DFT results

r2SCAN+rVV10 run on IrPtTe₆ [R-3] finished: Drude plasma frequency = 3.65 eV, rms electron group velocity at E_F = 6.04 ×10⁵ m/s, λ × ρ_0 = 23.6 ×10⁻¹⁶ Ω m², smallest principal plasma frequency = 2.82 eV, maximum plasma frequency = 4.89 eV, ρλ along the most favorable axis = 13.9 ×10⁻¹⁶ Ω m²
DFT-r2SCAN run on Ti₆CTe [R-3m] finished: Drude plasma frequency = 2.56 eV, rms electron group velocity at E_F = 2.54 ×10⁵ m/s, λ × ρ_0 = 20.4 ×10⁻¹⁶ Ω m², smallest principal plasma frequency = 2.41 eV, maximum plasma frequency = 2.85 eV, ρλ along the most favorable axis = 15.7 ×10⁻¹⁶ Ω m²
DFT-r2SCAN run on Rh₇Zr₄Ge₆ [Im-3m] finished: Drude plasma frequency = 2.10 eV, rms electron group velocity at E_F = 2.92 ×10⁵ m/s, λ × ρ_0 = 35.1 ×10⁻¹⁶ Ω m²
r2SCAN+rVV10 run on gadolinium monobismuthide [Fm-3m] finished: Drude plasma frequency = 1.81 eV, rms electron group velocity at E_F = 5.78 ×10⁵ m/s, λ × ρ_0 = 87.8 ×10⁻¹⁶ Ω m²
DFT-r2SCAN run on Bi₂In₈Au [C2/m] finished: Drude plasma frequency = 4.53 eV, rms electron group velocity at E_F = 7.42 ×10⁵ m/s, λ × ρ_0 = 19.5 ×10⁻¹⁶ Ω m², smallest principal plasma frequency = 3.15 eV, maximum plasma frequency = 5.15 eV, ρλ along the most favorable axis = 15.1 ×10⁻¹⁶ Ω m²
DFT-r2SCAN run on Al₆Zn₇ [R-3m] finished: Drude plasma frequency = 8.38 eV, rms electron group velocity at E_F = 11.7 ×10⁵ m/s, λ × ρ_0 = 8.70 ×10⁻¹⁶ Ω m², smallest principal plasma frequency = 8.35 eV, maximum plasma frequency = 8.44 eV, ρλ along the most favorable axis = 8.67 ×10⁻¹⁶ Ω m²
DFT-r2SCAN run on Ta4MoFe [P4/mmm] finished: Drude plasma frequency = 5.02 eV, rms electron group velocity at E_F = 5.32 ×10⁵ m/s, λ × ρ_0 = 11.3 ×10⁻¹⁶ Ω m², smallest principal plasma frequency = 2.83 eV, maximum plasma frequency = 5.81 eV, ρλ along the most favorable axis = 8.31 ×10⁻¹⁶ Ω m²
DFT-r2SCAN run on ZnAuSr₂ [P2₁/m] finished: Drude plasma frequency = 3.74 eV, rms electron group velocity at E_F = 5.27 ×10⁵ m/s, λ × ρ_0 = 20.7 ×10⁻¹⁶ Ω m², smallest principal plasma frequency = 2.78 eV, maximum plasma frequency = 4.66 eV, ρλ along the most favorable axis = 14.7 ×10⁻¹⁶ Ω m²
DFT-r2SCAN run on ZrInMnS₃ [Cmcm] finished: Drude plasma frequency = 2.13 eV, rms electron group velocity at E_F = 3.77 ×10⁵ m/s, λ × ρ_0 = 44.0 ×10⁻¹⁶ Ω m², smallest principal plasma frequency = 0.63 eV, maximum plasma frequency = 2.88 eV, ρλ along the most favorable axis = 25.6 ×10⁻¹⁶ Ω m²
DFT-r2SCAN run on EuBiO₅N [Cm] finished: Drude plasma frequency = 0.25 eV, rms electron group velocity at E_F = 0.27 ×10⁵ m/s, λ × ρ_0 = 270 ×10⁻¹⁶ Ω m², smallest principal plasma frequency = 0.22 eV, maximum plasma frequency = 0.30 eV, ρλ along the most favorable axis = 226 ×10⁻¹⁶ Ω m²
DFT-r2SCAN run on Al₂Pt₈Ta [C2/m] finished: Drude plasma frequency = 3.05 eV, rms electron group velocity at E_F = 3.05 ×10⁵ m/s, λ × ρ_0 = 18.2 ×10⁻¹⁶ Ω m², smallest principal plasma frequency = 2.51 eV, maximum plasma frequency = 3.39 eV, ρλ along the most favorable axis = 15.4 ×10⁻¹⁶ Ω m²
DFT-r2SCAN run on GaPt₈Ba₃ [R3m] finished: Drude plasma frequency = 3.21 eV, rms electron group velocity at E_F = 5.06 ×10⁵ m/s, λ × ρ_0 = 25.2 ×10⁻¹⁶ Ω m², smallest principal plasma frequency = 3.09 eV, maximum plasma frequency = 3.27 eV, ρλ along the most favorable axis = 23.5 ×10⁻¹⁶ Ω m²
DFT-r2SCAN run on Ir₃Mn [Pmm2] finished: Drude plasma frequency = 4.60 eV, rms electron group velocity at E_F = 4.21 ×10⁵ m/s, λ × ρ_0 = 10.9 ×10⁻¹⁶ Ω m², smallest principal plasma frequency = 3.50 eV, maximum plasma frequency = 5.94 eV, ρλ along the most favorable axis = 7.18 ×10⁻¹⁶ Ω m²
DFT-r2SCAN run on Mg₁₆CaBa₂ [R3m] finished: Drude plasma frequency = 3.24 eV, rms electron group velocity at E_F = 4.57 ×10⁵ m/s, λ × ρ_0 = 22.9 ×10⁻¹⁶ Ω m², smallest principal plasma frequency = 3.05 eV, maximum plasma frequency = 3.60 eV, ρλ along the most favorable axis = 19.1 ×10⁻¹⁶ Ω m²
r2SCAN+rVV10 run on Y4SbTe7 [P-4m2] finished: Drude plasma frequency = 4.93 eV, rms electron group velocity at E_F = 13.8 ×10⁵ m/s, λ × ρ_0 = 28.5 ×10⁻¹⁶ Ω m², smallest principal plasma frequency = 0.18 eV, maximum plasma frequency = 6.04 eV, ρλ along the most favorable axis = 19.0 ×10⁻¹⁶ Ω m²
DFT-r2SCAN run on Am₃O₃S [R-3] finished: Drude plasma frequency = 0.55 eV, rms electron group velocity at E_F = 0.53 ×10⁵ m/s, λ × ρ_0 = 92.8 ×10⁻¹⁶ Ω m², smallest principal plasma frequency = 0.45 eV, maximum plasma frequency = 0.60 eV, ρλ along the most favorable axis = 80.8 ×10⁻¹⁶ Ω m²
DFT-r2SCAN run on Sn₄Ir₃NiCa₂ [P-4m2] finished: Drude plasma frequency = 3.73 eV, rms electron group velocity at E_F = 4.48 ×10⁵ m/s, λ × ρ_0 = 17.0 ×10⁻¹⁶ Ω m², smallest principal plasma frequency = 2.53 eV, maximum plasma frequency = 4.20 eV, ρλ along the most favorable axis = 13.6 ×10⁻¹⁶ Ω m²
DFT-r2SCAN run on Au₃Cs₄ [I-43d] finished: Drude plasma frequency = 1.40 eV, rms electron group velocity at E_F = 1.63 ×10⁵ m/s, λ × ρ_0 = 44.8 ×10⁻¹⁶ Ω m²
DFT-r2SCAN run on AlVGe [P3₂12] finished: Drude plasma frequency = 1.83 eV, rms electron group velocity at E_F = 2.05 ×10⁵ m/s, λ × ρ_0 = 33.7 ×10⁻¹⁶ Ω m², smallest principal plasma frequency = 1.68 eV, maximum plasma frequency = 1.90 eV, ρλ along the most favorable axis = 31.3 ×10⁻¹⁶ Ω m²
DFT-r2SCAN run on SnInCu₂ [Amm2] finished: Drude plasma frequency = 8.24 eV, rms electron group velocity at E_F = 12.5 ×10⁵ m/s, λ × ρ_0 = 9.31 ×10⁻¹⁶ Ω m², smallest principal plasma frequency = 7.22 eV, maximum plasma frequency = 9.14 eV, ρλ along the most favorable axis = 7.61 ×10⁻¹⁶ Ω m²
DFT-r2SCAN run on Au₃Pd₄Sc [I4/mmm] finished: Drude plasma frequency = 3.63 eV, rms electron group velocity at E_F = 5.69 ×10⁵ m/s, λ × ρ_0 = 25.0 ×10⁻¹⁶ Ω m², smallest principal plasma frequency = 3.52 eV, maximum plasma frequency = 3.84 eV, ρλ along the most favorable axis = 24.8 ×10⁻¹⁶ Ω m²
DFT-r2SCAN run on Nb₄Zr₂C₃Sb₃ [C2/c] finished: Drude plasma frequency = 3.04 eV, rms electron group velocity at E_F = 4.22 ×10⁵ m/s, λ × ρ_0 = 24.3 ×10⁻¹⁶ Ω m², smallest principal plasma frequency = 2.80 eV, maximum plasma frequency = 3.42 eV, ρλ along the most favorable axis = 20.5 ×10⁻¹⁶ Ω m²
DFT-r2SCAN run on CuPtMg₂ [Fm-3m] finished: Drude plasma frequency = 7.79 eV, rms electron group velocity at E_F = 10.8 ×10⁵ m/s, λ × ρ_0 = 8.91 ×10⁻¹⁶ Ω m²
DFT-r2SCAN run on La₃Co₂C₂N₃ [I4/mmm] finished: Drude plasma frequency = 3.29 eV, rms electron group velocity at E_F = 4.61 ×10⁵ m/s, λ × ρ_0 = 21.9 ×10⁻¹⁶ Ω m², smallest principal plasma frequency = 2.10 eV, maximum plasma frequency = 3.75 eV, ρλ along the most favorable axis = 16.8 ×10⁻¹⁶ Ω m²
DFT-r2SCAN run on Pt₂Ti₂Ca [I4/mmm] finished: Drude plasma frequency = 2.96 eV, rms electron group velocity at E_F = 3.53 ×10⁵ m/s, λ × ρ_0 = 21.7 ×10⁻¹⁶ Ω m², smallest principal plasma frequency = 2.78 eV, maximum plasma frequency = 3.28 eV, ρλ along the most favorable axis = 16.3 ×10⁻¹⁶ Ω m²
DFT-r2SCAN run on Mg2AgAl [Amm2] finished: Drude plasma frequency = 6.51 eV, rms electron group velocity at E_F = 10.2 ×10⁵ m/s, λ × ρ_0 = 12.4 ×10⁻¹⁶ Ω m², smallest principal plasma frequency = 5.45 eV, maximum plasma frequency = 7.32 eV, ρλ along the most favorable axis = 10.0 ×10⁻¹⁶ Ω m²
DFT-r2SCAN run on CaSc4 [I4/mmm] finished: Drude plasma frequency = 1.83 eV, rms electron group velocity at E_F = 2.82 ×10⁵ m/s, λ × ρ_0 = 43.6 ×10⁻¹⁶ Ω m², smallest principal plasma frequency = 0.41 eV, maximum plasma frequency = 2.22 eV, ρλ along the most favorable axis = 29.6 ×10⁻¹⁶ Ω m²
DFT-r2SCAN run on AlAu₅ [Cmmm] finished: Drude plasma frequency = 7.22 eV, rms electron group velocity at E_F = 11.0 ×10⁵ m/s, λ × ρ_0 = 10.7 ×10⁻¹⁶ Ω m², smallest principal plasma frequency = 6.56 eV, maximum plasma frequency = 7.57 eV, ρλ along the most favorable axis = 9.59 ×10⁻¹⁶ Ω m²
DFT-r2SCAN run on Au₃SrBa [Cmcm] finished: Drude plasma frequency = 3.39 eV, rms electron group velocity at E_F = 5.50 ×10⁵ m/s, λ × ρ_0 = 25.9 ×10⁻¹⁶ Ω m², smallest principal plasma frequency = 3.00 eV, maximum plasma frequency = 3.85 eV, ρλ along the most favorable axis = 19.8 ×10⁻¹⁶ Ω m²
DFT-r2SCAN run on Zn₅Cu₅Y₂ [Pmmm] finished: Drude plasma frequency = 5.24 eV, rms electron group velocity at E_F = 5.76 ×10⁵ m/s, λ × ρ_0 = 11.1 ×10⁻¹⁶ Ω m², smallest principal plasma frequency = 4.41 eV, maximum plasma frequency = 6.57 eV, ρλ along the most favorable axis = 7.55 ×10⁻¹⁶ Ω m²
r2SCAN+rVV10 run on Nb2SiTe4 [P2/m] finished: Drude plasma frequency = 1.76 eV, rms electron group velocity at E_F = 3.40 ×10⁵ m/s, λ × ρ_0 = 62.9 ×10⁻¹⁶ Ω m², smallest principal plasma frequency = 0.41 eV, maximum plasma frequency = 2.16 eV, ρλ along the most favorable axis = 37.7 ×10⁻¹⁶ Ω m²
r2SCAN+rVV10 run on SnBiSe [R3m] finished: Drude plasma frequency = 1.06 eV, rms electron group velocity at E_F = 3.39 ×10⁵ m/s, λ × ρ_0 = 165 ×10⁻¹⁶ Ω m², smallest principal plasma frequency = 1.05 eV, maximum plasma frequency = 1.08 eV, ρλ along the most favorable axis = 155 ×10⁻¹⁶ Ω m²